Simulation summary

CaY₅Zn₄ (space group P4/mmm) by DFT (r2SCAN) → per-atom electron population of the occupied Y(4d) states 2.4, DOS-weighted average of E − E_F over occupied Y 4d states -1.51 eV, per-atom electron population of the occupied Zn(3d) states 9.9, DOS-weighted average of E − E_F over occupied Zn 3d states -7.17 eV
CaAgRhH₆ (space group F4̄3m) by DFT (PBEsol) → frequency of the lowest Γ-point optical mode (negative values denote imaginary frequencies) -132.8 cm-1, average ε_∞ 5.955, static refractive index n(0) averaged over directions 2.440, refractive index difference n_e − n_o 0.000
La4Se7S (space group P1), electrons by r2SCAN + SOC (remark: The undoped crystal's own electrons and holes change the coefficient by 10 μV/K or more up to 10¹⁹ per cm³ at 600 K and up to 10¹⁹ at 900 K, and the second set's often at heavier doping and lower temperature too. Those values, of which some even have their sign reversed, hang on the gap, and on giving electrons and holes the same relaxation time. r2SCAN usually makes a gap too narrow) → Seebeck coefficient α for a doping density of 1e+18/cm³ at 900 K 144 μV K⁻¹, Seebeck coefficient α for a doping density of 1e+19/cm³ at 900 K -9 μV K⁻¹, Seebeck coefficient α for a doping density of 1e+20/cm³ at 900 K -144 μV K⁻¹
La2YCu2Al7 (space group R-3m) by DFT (r2SCAN) → imaginary part of the dielectric constant due to interband transitions at 0.5 eV 48, imaginary part of the dielectric constant due to interband transitions at 0.75 eV 37, imaginary part of the dielectric constant due to interband transitions at 1 eV 41, imaginary part of the dielectric constant due to interband transitions at 1.25 eV 38, imaginary part of the dielectric constant due to interband transitions at 1.5 eV 34, imaginary part of the dielectric constant due to interband transitions at 2 eV 33